Simulation summary

Task: estimate the r²SCAN and r²SCAN+rVV10 result for Lu(OH)2Cl in Pnma.
Answer: highest polar LO phonon frequency 3709 cm^-1

Q: What does DFT-r2SCAN give for chalcopyrite zinc tin phosphide in I-42d?
A: The highest polar LO phonon frequency is 360 cm^-1.

Q: What does r²SCAN and HSE06 give for Ba2InRuO6 in Fm-3m?
A: The highest polar LO phonon frequency is 721 cm^-1.

Task: estimate the r²SCAN+U and HSE06 result for FeIn2AlO6 in R3.
Answer: highest polar LO phonon frequency 701 cm^-1

Task: estimate the DFT-r2SCAN result for K2NiF4-type potassium tetrafluorozincate.
Answer: highest polar LO phonon frequency 478 cm^-1

Q: What does DFT-r2SCAN give for 2H-CuInO2 in P63/mmc?
A: The highest polar LO phonon frequency is 715 cm^-1.

Q: What does DFT-r2SCAN give for In(NO3)3 (indium(III) nitrate) in Cc?
A: The highest polar LO phonon frequency is 1550 cm^-1.

Task: estimate the DFT-r2SCAN result for NdSbO4 in P21/c.
Answer: highest polar LO phonon frequency 777 cm^-1

Task: estimate the r²SCAN+U and PBEsol+U result for Cu2NiF9 in C2.
Answer: highest polar LO phonon frequency 646 cm^-1

Task: estimate the r²SCAN and r²SCAN+rVV10 result for BiSbSe3 in Pnma.
Answer: highest polar LO phonon frequency 207 cm^-1

Q: What does r²SCAN and r²SCAN+rVV10 give for In3ZrF7 in P1?
A: The highest polar LO phonon frequency is 566 cm^-1.

Task: estimate the DFT-r2SCAN result for stillwellite-type strontium borophosphate.
Answer: highest polar LO phonon frequency 1269 cm^-1